DFT results

[B3LYP] cubic SnMnCo2 (space group #225): spin moment per Co atom = 1.68 μB, spin moment per Mn atom = 3.97 μB; vs experiment: ordered moment 0.75 μB (L2_1, for Co), ordered moment 4 μB (L2_1, for Mn)